DFT results

1. MgCd4HgSe3S3 [Cm]: LDA (remark: doubtful: it includes the strain energy of another functional's geometry) E<sub>mix</sub> (ref. MgCd<sub>4</sub>HgSe<sub>6</sub> and MgCd<sub>4</sub>HgS<sub>6</sub>, both Cm) 8.028 meV atom⁻¹